With r²SCAN, we obtain for LuIrAl4GeSi (R3m, rhombohedral) a volume of the unit cell (hexagonal axes, Z = 3) of 447.6 Å³.

With rev-vdW-DF2, we obtain for 2H-chromium disulfide a volume of the unit cell (6 atoms) of 97.01 Å³.

With PBEsol, we obtain for LaAuIn5 (P4/mmm) a volume of the unit cell of 173.7 Å³ and a number of atoms in the cell of 7.

With r²SCAN+rVV10, we obtain for Li2Sn2S3 (C2/c) a volume of the unit cell of 600.6 Å³ and a number of atoms in the cell of 28.